RbTlS5 (Cm)
functional: r²SCAN+rVV10
minimum S–S interatomic distance: 2.05 angstrom
distance between the nearest thallium and sulfur atoms: 3.00 angstrom
distance between the nearest rubidium and sulfur atoms: 3.29 angstrom

MoNb4Si3 (I4/mcm)
functional: DFT-r2SCAN
minimum Mo–Mo interatomic distance: 2.51 angstrom
minimum Si–Si interatomic distance: 2.51 angstrom
distance between the nearest molybdenum and silicon atoms: 2.59 angstrom
distance between the nearest niobium and silicon atoms: 2.64 angstrom

C15H15NO3 (P21)
functional: r²SCAN+rVV10
distance between the nearest carbon and hydrogen atoms: 1.08 angstrom
distance between the nearest carbon and oxygen atoms: 1.22 angstrom
distance between the nearest carbon and nitrogen atoms: 1.36 angstrom
minimum C–C interatomic distance: 1.39 angstrom

Al7Cu5Sr (Imm2)
functional: DFT-r2SCAN
distance between the nearest copper and aluminum atoms: 2.52 angstrom
minimum Cu–Cu interatomic distance: 2.54 angstrom
minimum Al–Al interatomic distance: 2.63 angstrom
distance between the nearest strontium and aluminum atoms: 3.03 angstrom

KBiSn2Br8 (P2/m)
functional: r²SCAN+rVV10
distance between the nearest bismuth and bromine atoms: 2.87 angstrom
distance between the nearest tin and bromine atoms: 2.87 angstrom
distance between the nearest potassium and bromine atoms: 3.15 angstrom

AlGa8Mg2 (P4/mmm)
functional: DFT-r2SCAN
distance between the nearest gallium and aluminum atoms: 2.71 angstrom
minimum Ga–Ga interatomic distance: 2.87 angstrom
distance between the nearest magnesium and gallium atoms: 2.90 angstrom

ZnRh2NiSc4 (R-3m)
functional: DFT-r2SCAN
distance between the nearest scandium and nickel atoms: 2.72 angstrom
distance between the nearest scandium and rhodium atoms: 2.74 angstrom
distance between the nearest scandium and zinc atoms: 2.82 angstrom

Cu4Te5Se (Pmmn)
functional: DFT-r2SCAN
distance between the nearest copper and selenium atoms: 2.37 angstrom
distance between the nearest copper and tellurium atoms: 2.56 angstrom

Li2Pd(OH)6·2H2O (P21/c)
functional: r²SCAN+rVV10
distance between the nearest oxygen and hydrogen atoms: 0.98 angstrom
distance between the nearest lithium and oxygen atoms: 1.92 angstrom
distance between the nearest palladium and oxygen atoms: 1.99 angstrom

ZnCdS2 (Pna21)
functional: DFT-r2SCAN
distance between the nearest zinc and sulfur atoms: 2.33 angstrom
distance between the nearest cadmium and sulfur atoms: 2.54 angstrom

Pd3IrSc2Si4 (P-4m2)
functional: DFT-r2SCAN
distance between the nearest palladium and silicon atoms: 2.34 angstrom
distance between the nearest iridium and silicon atoms: 2.42 angstrom
distance between the nearest scandium and silicon atoms: 2.97 angstrom

AlGa3Ni9Mn3 (Pm-3m)
functional: DFT-r2SCAN
minimum Ni–Ni interatomic distance: 2.45 angstrom
distance between the nearest nickel and gallium atoms: 2.47 angstrom
distance between the nearest manganese and nickel atoms: 2.49 angstrom
distance between the nearest nickel and aluminum atoms: 2.52 angstrom

TiCoFrOF5 (Imma)
functional: r²SCAN+U
distance between the nearest titanium and oxygen atoms: 1.86 angstrom
distance between the nearest titanium and fluorine atoms: 1.94 angstrom
distance between the nearest cobalt and fluorine atoms: 2.01 angstrom
distance between the nearest francium and fluorine atoms: 3.16 angstrom

C14H12N2O6Zn (C2/c)
functional: r²SCAN+rVV10
distance between the nearest hydrogen and oxygen atoms: 0.98 angstrom
distance between the nearest hydrogen and carbon atoms: 1.08 angstrom
distance between the nearest carbon and oxygen atoms: 1.25 angstrom
minimum N–N interatomic distance: 1.26 angstrom
minimum C–C interatomic distance: 1.38 angstrom
distance between the nearest zinc and oxygen atoms: 1.96 angstrom

SnPt6Sb (P4/mmm)
functional: DFT-r2SCAN
minimum Pt–Pt interatomic distance: 2.85 angstrom
distance between the nearest platinum and tin atoms: 2.85 angstrom
distance between the nearest platinum and antimony atoms: 2.86 angstrom

K2MnI5 (I4mm)
functional: r²SCAN+U+rVV10
distance between the nearest manganese and iodine atoms: 2.70 angstrom
distance between the nearest potassium and iodine atoms: 3.78 angstrom